First-principles data

According to r2SCAN+rVV10, Zn₂BaSb₂ (No. 62) has an isochoric heat capacity (50 K) of 62.0 J/(mol K), an isochoric heat capacity (100 K) of 99.5 J/(mol K), an isochoric heat capacity (200 K) of 117.0 J/(mol K), an isochoric heat capacity (298 K) of 121.0 J/(mol K), an isochoric heat capacity (600 K) of 124.0 J/(mol K) and an isochoric heat capacity (1000 K) of 124.5 J/(mol K).